{"formula": "B19 TiAu", "sg": "Pmma", "xc": "PBEsol+DMFT", "Sommerfeld coefficient γ [mJ/(mol K²)]": 14.790}
{"formula": "SrMoSe3", "sg": "Pm-3m, no. 221", "xc": "PBEsol+DMFT", "Sommerfeld coefficient γ [mJ/(mol K²)]": 12.645}
{"formula": "Fe6Al2N", "sg": "P4/mmm, no. 123", "xc": "PBEsol+DMFT", "Sommerfeld coefficient γ [mJ/(mol K²)]": 143.10}
{"formula": "CsCl-type RhIn", "sg": "Pm-3m, no. 221", "xc": "PBEsol+DMFT", "Sommerfeld coefficient γ [mJ/(mol K²)]": 4.456}
{"formula": "InMoN2", "sg": "R-3m, no. 166", "xc": "PBEsol+DMFT", "Sommerfeld coefficient γ [mJ/(mol K²)]": 6.776}
{"formula": "LaRhNiSnSb", "sg": "P4/nmm", "case": "-3% biaxial strain in the (100) plane, other dimensions held", "xc": "PBEsol+DMFT", "Sommerfeld coefficient γ [mJ/(mol K²)]": 6.445}
{"formula": "Sc3Rh2In3", "sg": "P-62m, no. 189", "xc": "PBEsol+DMFT", "Sommerfeld coefficient γ [mJ/(mol K²)]": 16.296}
{"formula": "HfNiP", "sg": "Pnma", "case": "(010) surface, 3.7 Å film", "xc": "PBEsol+DMFT", "Sommerfeld coefficient γ [mJ/(mol K²)]": 3.384}
{"formula": "TaVSi2As2", "sg": "P4mm, no. 99", "xc": "PBEsol+DMFT", "Sommerfeld coefficient γ [mJ/(mol K²)]": 3.414}
{"formula": "BaVCoP2", "sg": "I-4m2, no. 119", "case": "under 3 GPa pressure", "xc": "PBEsol+DMFT", "Sommerfeld coefficient γ [mJ/(mol K²)]": 22.200}
{"formula": "MoIr5", "sg": "Cmmm, no. 65", "xc": "PBEsol+DMFT", "Sommerfeld coefficient γ [mJ/(mol K²)]": 10.920}
{"formula": "MnAlB", "sg": "C2/m", "xc": "PBEsol+DMFT", "Sommerfeld coefficient γ [mJ/(mol K²)]": 3.252}
{"formula": "Ti3WRu2", "case": "(110) thin film, slab thickness of about 9 Å", "xc": "PBEsol+DMFT", "Sommerfeld coefficient γ [mJ/(mol K²)]": 16.476}
{"formula": "Ir4Co5Ni", "sg": "P-6m2, no. 187", "xc": "PBEsol+DMFT", "Sommerfeld coefficient γ [mJ/(mol K²)]": 122.2}
{"formula": "FeS2I", "sg": "C2/m, no. 12", "xc": "PBEsol+DMFT", "Sommerfeld coefficient γ [mJ/(mol K²)]": 15.036}
{"formula": "Zr6NiIn2", "sg": "P-62m, no. 189", "xc": "PBEsol+DMFT", "Sommerfeld coefficient γ [mJ/(mol K²)]": 28.998}
{"formula": "LaNb2Si2C", "sg": "P4/mmm", "xc": "PBEsol+DMFT", "Sommerfeld coefficient γ [mJ/(mol K²)]": 7.926}
{"formula": "Y2Ni2Sn", "case": "(100) thin film, approximately 7 Å thick, indexed in the ordered unit cell, with Pt on the outermost Ni sites", "xc": "PBEsol+DMFT", "Sommerfeld coefficient γ [mJ/(mol K²)]": 8.320}
{"formula": "VSCl", "sg": "C2/m, no. 12", "xc": "PBEsol+DMFT", "Sommerfeld coefficient γ [mJ/(mol K²)]": 12.858}
{"formula": "LaY2Fe4Ni5", "sg": "C2, no. 5", "xc": "PBEsol+DMFT", "Sommerfeld coefficient γ [mJ/(mol K²)]": 244.7}
{"formula": "W3TiC2Ge2", "sg": "P3m1, no. 156", "xc": "PBEsol+DMFT", "Sommerfeld coefficient γ [mJ/(mol K²)]": 6.888}
{"formula": "RuPb2", "sg": "P4/mmm, no. 123", "xc": "PBEsol+DMFT", "Sommerfeld coefficient γ [mJ/(mol K²)]": 12.321}
{"formula": "Cr2Ir2CoNi", "sg": "Pm", "case": "1 + 1 superlattice", "xc": "PBEsol+DMFT", "Sommerfeld coefficient γ [mJ/(mol K²)]": 17.754}
{"formula": "ordered Mo0.5W0.5TlO4", "sg": "Immm, no. 71", "xc": "PBEsol+DMFT", "Sommerfeld coefficient γ [mJ/(mol K²)]": 8.712}